* PbThSe3 in Pnma: r2SCAN+rVV10 cell volume V (20 atoms) 559.6 Å³
* Ca₃Pd₅Ga₂ in P4/mbm, tetragonal: r2SCAN meta-GGA conventional cell volume (20 atoms) 384.8 Å³
* orthorhombic platinum monosilicide in Pnma, orthorhombic: r2SCAN0 cell volume 118.1 Å³, number of formula units Z 4
* SrMgPd2Hg in I-4m2: r2SCAN+SOC volume of the unit cell (Z = 2) 222.1 Å³
* YPd₅Al₂ in I4/mmm, tetragonal: DFT (PBEsol) unit cell volume (16 atoms) 246.8 Å³
* L12 FeNi₃ in Pm3̄m, cubic: PBE0 conventional cell volume (Z = 1) 45.00 Å³
* PdZn₃ in I4/mmm, tetragonal: r2SCAN meta-GGA cell volume 111.0 Å³, number of atoms in the cell 8
* α-Si3N4 in P31c: DFT (PBEsol) cell volume V 294.9 Å³, number of atoms in the cell 28
* Ta₃Pt₄Cu in Pmmm, orthorhombic: HSE06 hybrid DFT unit cell volume (8 atoms) 124.2 Å³, volume per atom 15.53 Å³
* Mg₃Rh₄Hg₂H in I4/mmm, tetragonal: r2SCAN meta-GGA unit cell volume 297.0 Å³, number of atoms in the cell 20
* lanthanum oxyselenide in P3̄m1, trigonal: DFT-LDA unit cell volume (5 atoms) 98.44 Å³
* SrAgPoF in P4/nmm, tetragonal: r2SCAN+rVV10 unit-cell volume 187.5 Å³, number of formula units Z 2
* Pb5SiC2 in R3m: HSE06 hybrid DFT unit cell volume (hexagonal axes, Z = 3) 600.0 Å³
* SrLaCu₂O₆ in P4/mmm, tetragonal: r2SCAN meta-GGA volume of the conventional unit cell 112.5 Å³, number of atoms in the cell 10
* CoCu in R3̄m, rhombohedral: revPBE unit cell volume (hexagonal axes, Z = 3) 70.77 Å³
* Nb₃SCl₇ in P3m1, trigonal: r2SCAN+rVV10 unit cell volume 243.0 Å³, number of formula units Z 1